Calculated properties

monoclinic osmium disilicide (OsSi2) [C2/m] by HSE06 + SOC => relaxation-time-normalized electrical conductivity of the undoped crystal at 300 K 0.044 ×10¹⁸ per Ω m s, relaxation-time-normalized electrical conductivity of the undoped crystal at 600 K 1.2 ×10¹⁸ per Ω m s, relaxation-time-normalized electrical conductivity of the undoped crystal at 900 K 4.3 ×10¹⁸ per Ω m s
SnO [Pca21] by r2SCAN + SOC => ratio of a-axis electrical conductivity to relaxation time at 900 K without doping 6.6e-05 ×10¹⁸ per Ω m s, σb/τ (undoped, 900 K) 0.00011 ×10¹⁸ per Ω m s, intrinsic c-axis conductivity per unit relaxation time (σc/τ) at T = 900 K 9.3e-05 ×10¹⁸ per Ω m s
trigonal Ca3TeSe2 [P-3m1] by r2SCAN + SOC => ratio of a-axis electrical conductivity to relaxation time at 900 K without doping 0.00029 ×10¹⁸ per Ω m s, intrinsic c-axis conductivity per unit relaxation time (σc/τ) at T = 900 K 0.00018 ×10¹⁸ per Ω m s
Ag2Bi2O2SeS [P4mm] by r2SCAN + SOC (remark: The undoped crystal's own electrons and holes change the coefficient by 10 μV/K or more up to 10¹⁸ per cm³ at 600 K and up to 10¹⁹ at 900 K, and the second set's often at heavier doping and lower temperature too. Those values, of which some even have their sign reversed, hang on the gap, and on giving electrons and holes the same relaxation time. r2SCAN usually makes a gap too narrow. HSE06 gives these bands a gap of 0.92 eV) => ratio of a-axis electrical conductivity to relaxation time at 300 K without doping 5.3e-05 ×10¹⁸ per Ω m s, ratio of a-axis electrical conductivity to relaxation time at 600 K without doping 0.034 ×10¹⁸ per Ω m s, ratio of a-axis electrical conductivity to relaxation time at 900 K without doping 0.40 ×10¹⁸ per Ω m s, intrinsic c-axis conductivity per unit relaxation time (σc/τ) at T = 300 K 2.7e-05 ×10¹⁸ per Ω m s, intrinsic c-axis conductivity per unit relaxation time (σc/τ) at T = 600 K 0.014 ×10¹⁸ per Ω m s, intrinsic c-axis conductivity per unit relaxation time (σc/τ) at T = 900 K 0.13 ×10¹⁸ per Ω m s
tetragonal SrCa4Te5 [I4/mmm] by HSE06 + SOC => ratio of a-axis electrical conductivity to relaxation time at 900 K without doping 2.9e-05 ×10¹⁸ per Ω m s, intrinsic c-axis conductivity per unit relaxation time (σc/τ) at T = 900 K 2.3e-05 ×10¹⁸ per Ω m s
Hf3ZrS8 [R-3m] by HSE06 + SOC => relaxation-time-normalized electrical conductivity of the undoped crystal at 900 K 0.00048 ×10¹⁸ per Ω m s
trigonal Ge2As2Se5 [P-3m1] by HSE06 + SOC => relaxation-time-normalized electrical conductivity of the undoped crystal at 600 K 0.018 ×10¹⁸ per Ω m s, relaxation-time-normalized electrical conductivity of the undoped crystal at 900 K 0.28 ×10¹⁸ per Ω m s
delafossite CuRhO2 by r2SCAN + SOC (remark: The undoped crystal's own electrons and holes change the coefficient by 10 μV/K or more up to 10¹⁹ per cm³ at 900 K, and the second set's often at heavier doping and lower temperature too. Those values, of which some even have their sign reversed, hang on the gap, and on giving electrons and holes the same relaxation time. r2SCAN usually makes a gap too narrow. HSE06 gives these bands a gap of 2.26 eV) => relaxation-time-normalized electrical conductivity of the undoped crystal at 600 K 0.0020 ×10¹⁸ per Ω m s, relaxation-time-normalized electrical conductivity of the undoped crystal at 900 K 0.083 ×10¹⁸ per Ω m s
triclinic ZnGa2Te3Se [P1] by r2SCAN + SOC => intrinsic σ/τ along the most conductive axis at 600 K 3.6e-05 ×10¹⁸ per Ω m s, intrinsic σ/τ along the most conductive axis at 900 K 0.0036 ×10¹⁸ per Ω m s, electrical conductivity divided by relaxation time (undoped, second-best conducting axis, 600 K) 3e-05 ×10¹⁸ per Ω m s, electrical conductivity divided by relaxation time (undoped, second-best conducting axis, 900 K) 0.0030 ×10¹⁸ per Ω m s, undoped electrical conductivity over relaxation time along the third principal axis at 600 K 1.2e-05 ×10¹⁸ per Ω m s, undoped electrical conductivity over relaxation time along the third principal axis at 900 K 0.0014 ×10¹⁸ per Ω m s
rutile stannic oxide [P4_2/mnm] by r2SCAN + SOC => ratio of a-axis electrical conductivity to relaxation time at 900 K without doping 8.6e-05 ×10¹⁸ per Ω m s, intrinsic c-axis conductivity per unit relaxation time (σc/τ) at T = 900 K 9.9e-05 ×10¹⁸ per Ω m s
monoclinic yttrium diselenide (YSe2) [P2_1/c] by HSE06 + SOC => intrinsic σ/τ along the most conductive axis at 300 K 0.00021 ×10¹⁸ per Ω m s, intrinsic σ/τ along the most conductive axis at 600 K 0.10 ×10¹⁸ per Ω m s, intrinsic σ/τ along the most conductive axis at 900 K 0.96 ×10¹⁸ per Ω m s, electrical conductivity divided by relaxation time (undoped, second-best conducting axis, 300 K) 0.00011 ×10¹⁸ per Ω m s, electrical conductivity divided by relaxation time (undoped, second-best conducting axis, 600 K) 0.057 ×10¹⁸ per Ω m s, electrical conductivity divided by relaxation time (undoped, second-best conducting axis, 900 K) 0.56 ×10¹⁸ per Ω m s
tetragonal In2GeSe [I-42d] by r2SCAN + SOC (remark: The undoped crystal's own electrons and holes change the coefficient by 10 μV/K or more up to 10¹⁸ per cm³ at 300 K, up to 10¹⁹ at 600 K and up to 10²⁰ at 900 K, and the second set's often at heavier doping and lower temperature too. Those values, of which some even have their sign reversed, hang on the gap, and on giving electrons and holes the same relaxation time. r2SCAN usually makes a gap too narrow. HSE06 gives these bands a gap of 0.43 eV) => relaxation-time-normalized electrical conductivity of the undoped crystal at 300 K 0.070 ×10¹⁸ per Ω m s, relaxation-time-normalized electrical conductivity of the undoped crystal at 600 K 0.64 ×10¹⁸ per Ω m s, relaxation-time-normalized electrical conductivity of the undoped crystal at 900 K 1.6 ×10¹⁸ per Ω m s
rhombohedral tin(IV) selenide (SnSe2) [R-3m] by HSE06 + SOC => relaxation-time-normalized electrical conductivity of the undoped crystal at 600 K 0.0023 ×10¹⁸ per Ω m s, relaxation-time-normalized electrical conductivity of the undoped crystal at 900 K 0.090 ×10¹⁸ per Ω m s
hexagonal TbAuSn [P6_3mc] by r2SCAN + SOC (remark: The undoped crystal's own electrons and holes change the coefficient by 10 μV/K or more up to 10²⁰ per cm³ at 300 K, up to 10²⁰ at 600 K and up to 10²⁰ at 900 K, and the second set's often at heavier doping and lower temperature too. Those values, of which some even have their sign reversed, hang on the overlap, and on giving electrons and holes the same relaxation time. r2SCAN can close a real gap. In the DFT code and without spin-orbit coupling, HSE06 gives these bands no gap) => ratio of a-axis electrical conductivity to relaxation time at 300 K without doping 62 ×10¹⁸ per Ω m s, ratio of a-axis electrical conductivity to relaxation time at 600 K without doping 64 ×10¹⁸ per Ω m s, ratio of a-axis electrical conductivity to relaxation time at 900 K without doping 68 ×10¹⁸ per Ω m s, intrinsic c-axis conductivity per unit relaxation time (σc/τ) at T = 300 K 21 ×10¹⁸ per Ω m s, intrinsic c-axis conductivity per unit relaxation time (σc/τ) at T = 600 K 23 ×10¹⁸ per Ω m s, intrinsic c-axis conductivity per unit relaxation time (σc/τ) at T = 900 K 26 ×10¹⁸ per Ω m s
monoclinic TeSeO [P2_1/m] by r2SCAN + SOC => intrinsic σ/τ along the most conductive axis at 900 K 0.0034 ×10¹⁸ per Ω m s, electrical conductivity divided by relaxation time (undoped, second-best conducting axis, 900 K) 0.0011 ×10¹⁸ per Ω m s, undoped electrical conductivity over relaxation time along the third principal axis at 900 K 0.00049 ×10¹⁸ per Ω m s
monoclinic dicopper tin trisulfide by r2SCAN + SOC (remark: The undoped crystal's own electrons and holes change the coefficient by 10 μV/K or more up to 10¹⁹ per cm³ at 300 K, up to 10²⁰ at 600 K and up to 10²⁰ at 900 K, and the second set's often at heavier doping and lower temperature too. Those values, of which some even have their sign reversed, hang on the gap, and on giving electrons and holes the same relaxation time. r2SCAN usually makes a gap too narrow. HSE06 gives these bands a gap of 0.57 eV) => intrinsic σ/τ along the most conductive axis at 300 K 1.4 ×10¹⁸ per Ω m s, intrinsic σ/τ along the most conductive axis at 600 K 3.2 ×10¹⁸ per Ω m s, intrinsic σ/τ along the most conductive axis at 900 K 5.9 ×10¹⁸ per Ω m s, electrical conductivity divided by relaxation time (undoped, second-best conducting axis, 300 K) 0.72 ×10¹⁸ per Ω m s, electrical conductivity divided by relaxation time (undoped, second-best conducting axis, 600 K) 2.1 ×10¹⁸ per Ω m s, electrical conductivity divided by relaxation time (undoped, second-best conducting axis, 900 K) 3.8 ×10¹⁸ per Ω m s
hexagonal CaAgAs [P-62m] by HSE06 + SOC => ratio of a-axis electrical conductivity to relaxation time at 300 K without doping 0.31 ×10¹⁸ per Ω m s, ratio of a-axis electrical conductivity to relaxation time at 600 K without doping 1.1 ×10¹⁸ per Ω m s, ratio of a-axis electrical conductivity to relaxation time at 900 K without doping 2.0 ×10¹⁸ per Ω m s, intrinsic c-axis conductivity per unit relaxation time (σc/τ) at T = 300 K 1.2 ×10¹⁸ per Ω m s, intrinsic c-axis conductivity per unit relaxation time (σc/τ) at T = 600 K 3.6 ×10¹⁸ per Ω m s, intrinsic c-axis conductivity per unit relaxation time (σc/τ) at T = 900 K 5.7 ×10¹⁸ per Ω m s
trigonal Ge2Sb2Se5 [P-3m1] by r2SCAN + SOC (remark: The undoped crystal's own electrons and holes change the coefficient by 10 μV/K or more up to 10¹⁸ per cm³ at 600 K and up to 10¹⁹ at 900 K, and the second set's often at heavier doping and lower temperature too. Those values hang on the gap, and on giving electrons and holes the same relaxation time. r2SCAN usually makes a gap too narrow. HSE06 gives these bands a gap of 0.38 eV) => relaxation-time-normalized electrical conductivity of the undoped crystal at 300 K 0.0040 ×10¹⁸ per Ω m s, relaxation-time-normalized electrical conductivity of the undoped crystal at 600 K 0.19 ×10¹⁸ per Ω m s, relaxation-time-normalized electrical conductivity of the undoped crystal at 900 K 1.0 ×10¹⁸ per Ω m s
BeGeP2 [I-42d] by r2SCAN + SOC (remark: The undoped crystal's own electrons and holes change the coefficient by 10 μV/K or more up to 10¹⁸ per cm³ at 900 K, and the second set's often at heavier doping and lower temperature too. Those values hang on the gap, and on giving electrons and holes the same relaxation time. r2SCAN usually makes a gap too narrow. HSE06 gives these bands a gap of 1.58 eV) => ratio of a-axis electrical conductivity to relaxation time at 600 K without doping 0.00014 ×10¹⁸ per Ω m s, ratio of a-axis electrical conductivity to relaxation time at 900 K without doping 0.011 ×10¹⁸ per Ω m s, intrinsic c-axis conductivity per unit relaxation time (σc/τ) at T = 600 K 0.00010 ×10¹⁸ per Ω m s, intrinsic c-axis conductivity per unit relaxation time (σc/τ) at T = 900 K 0.0079 ×10¹⁸ per Ω m s
trigonal CaMg2Sb2 [P-3m1] by HSE06 + SOC => relaxation-time-normalized electrical conductivity of the undoped crystal at 600 K 9.3e-05 ×10¹⁸ per Ω m s, relaxation-time-normalized electrical conductivity of the undoped crystal at 900 K 0.0072 ×10¹⁸ per Ω m s
MgCdTe2 [P3m1] by r2SCAN + SOC (remark: The undoped crystal's own electrons and holes change the coefficient by 10 μV/K or more up to 10¹⁸ per cm³ at 900 K, and the second set's often at heavier doping and lower temperature too. Those values hang on the gap, and on giving electrons and holes the same relaxation time. r2SCAN usually makes a gap too narrow. HSE06 gives these bands a gap of 1.52 eV) => relaxation-time-normalized electrical conductivity of the undoped crystal at 600 K 4e-05 ×10¹⁸ per Ω m s, relaxation-time-normalized electrical conductivity of the undoped crystal at 900 K 0.0048 ×10¹⁸ per Ω m s
monoclinic Cu2CdGeTeSe3 [Cm] by r2SCAN + SOC (remark: The undoped crystal's own electrons and holes change the coefficient by 10 μV/K or more up to 10¹⁸ per cm³ at 300 K, up to 10¹⁹ at 600 K and up to 10²⁰ at 900 K, and the second set's often at heavier doping and lower temperature too. Those values, of which some even have their sign reversed, hang on the gap, and on giving electrons and holes the same relaxation time. r2SCAN usually makes a gap too narrow. HSE06 gives these bands a gap of 0.72 eV) => relaxation-time-normalized electrical conductivity of the undoped crystal at 300 K 0.11 ×10¹⁸ per Ω m s, relaxation-time-normalized electrical conductivity of the undoped crystal at 600 K 0.71 ×10¹⁸ per Ω m s, relaxation-time-normalized electrical conductivity of the undoped crystal at 900 K 1.9 ×10¹⁸ per Ω m s
AgBSe2 [P-1] by r2SCAN + SOC (remark: The undoped crystal's own electrons and holes change the coefficient by 10 μV/K or more up to 10¹⁸ per cm³ at 900 K, and the second set's often at heavier doping and lower temperature too. Those values hang on the gap, and on giving electrons and holes the same relaxation time. r2SCAN usually makes a gap too narrow. HSE06 gives these bands a gap of 1.67 eV) => intrinsic σ/τ along the most conductive axis at 600 K 0.00017 ×10¹⁸ per Ω m s, intrinsic σ/τ along the most conductive axis at 900 K 0.013 ×10¹⁸ per Ω m s, electrical conductivity divided by relaxation time (undoped, second-best conducting axis, 600 K) 9.1e-05 ×10¹⁸ per Ω m s, electrical conductivity divided by relaxation time (undoped, second-best conducting axis, 900 K) 0.0063 ×10¹⁸ per Ω m s, undoped electrical conductivity over relaxation time along the third principal axis at 600 K 3.1e-05 ×10¹⁸ per Ω m s, undoped electrical conductivity over relaxation time along the third principal axis at 900 K 0.0023 ×10¹⁸ per Ω m s
CuIrSiS4 [Imma] by r2SCAN + SOC (remark: The undoped crystal's own electrons and holes change the coefficient by 10 μV/K or more up to 10¹⁸ per cm³ at 900 K, and the second set's often at heavier doping and lower temperature too. Those values hang on the gap, and on giving electrons and holes the same relaxation time. r2SCAN usually makes a gap too narrow. HSE06 gives these bands a gap of 2.05 eV) => relaxation-time-normalized electrical conductivity of the undoped crystal at 900 K 0.0024 ×10¹⁸ per Ω m s